Calculated properties

AuCo2V2 in #127 by r²SCAN -> avg. Im ε_inter for λ from 800 to 2500 nm 44
SnPt12Y3 in #123 by r²SCAN -> avg. Im ε_inter for λ from 800 to 2500 nm 31
CuIrNiSr in #160 by r²SCAN -> avg. Im ε_inter for λ from 800 to 2500 nm 26
Ir2Ca2Si2C in #12 by r²SCAN -> avg. Im ε_inter for λ from 800 to 2500 nm 23